DFT results

| Compound | Space group | Functional | Result |
|---|---|---|---|
| Rb2AgAlC6 | Pmm2 | r²SCAN | net magnetic moment 0.00 μB/atom |
| trigonal KTl5S3 | P31m | a learned potential, harmonic, on a structure that the potential relaxed and DFT didn't | lowest optical phonon at Γ (negative if imaginary) by a learned potential -23 cm⁻¹; highest phonon at Γ without the LO shift by a learned potential 204 cm⁻¹; lowest phonon among the waves that double the cell (negative if imaginary) by a learned potential 9 cm⁻¹; most imaginary phonon (negative, or 0 if there is none) by a learned potential -23 cm⁻¹; top of the phonon spectrum by a learned potential 246 cm⁻¹ |
| orthorhombic Ag5AsS4 | Cmc2_1 | PBE | volume 22.2 Å³/atom |
| tetragonal Ba3Cd4Zn6Al2 | I4/mmm | r²SCAN | density 6.04 g/cm³; energy above competing phases 41 meV/atom; cohesive energy 2.01 eV/atom; states at Fermi level 0.55 per eV per atom |